First-principles data

* dinickel boride (Ni2B) [P63/mmc], fixed Pt2B cell: PBEsol+DMFT calculated band gap 0.0 eV; vs expt.: unstrained Ni2B (I4/mcm): band gap 0 eV (metallic, no gap)
* Li2SrPuO6 [R-3]: r2SCAN shifted to the HSE06 gap refractive index at 589 nm (across c) 2.27, refractive index at 589 nm (along c) 2.11